DFT results

With r²SCAN, we obtain for La2RhPdAu (space group P21/m) an average Bader volume of La of 22.4 Å^3, an average Bader volume of Rh of 23.0 Å^3, an average Bader volume of Pd of 24.3 Å^3 and an average Bader volume of Au of 30.6 Å^3.